First-principles data

At the r²SCAN level, monoclinic ZnBeS2 [No. 8] shows an electron density-of-states effective mass of 0.75 m_0, a conduction band effective density of states Nc at 300 K of 1.6e+19 per cm³, an energy separation to the next conduction band of 0.61 eV, an effective mass of holes of 0.61 m_0, a hole DOS effective mass of 1.0 m_0 and a hole effective density of states (Nv) at 300 K of 2.5e+19 per cm³.
At the r²SCAN level, orthorhombic La2CuSbS5 [No. 46] shows an electron density-of-states effective mass of 2.0 m_0, a conduction band effective density of states Nc at 300 K of 6.9e+19 per cm³, an energy separation to the next conduction band of 0.40 eV, an effective mass of holes of 2.2 m_0, a hole DOS effective mass of 3.2 m_0 and a hole effective density of states (Nv) at 300 K of 1.5e+20 per cm³.
According to r2SCAN+rVV10, orthorhombic CsLaCdS3 [No. 63] has an electron density-of-states effective mass of 0.37 m_0, a conduction band effective density of states Nc at 300 K of 5.7e+18 per cm³, an energy separation to the next conduction band of 0.32 eV, an effective mass of holes of 2.9 m_0, a hole DOS effective mass of 8.3 m_0 and a hole effective density of states (Nv) at 300 K of 6e+20 per cm³.
According to r²SCAN, trigonal La2O2(CN2) [No. 164] has an electron density-of-states effective mass of 3.5 m_0, a conduction band effective density of states Nc at 300 K of 1.7e+20 per cm³, an energy separation to the next conduction band of 0.88 eV, an effective mass of holes of 2.4 m_0, a hole DOS effective mass of 15 m_0 and a hole effective density of states (Nv) at 300 K of 1.4e+21 per cm³.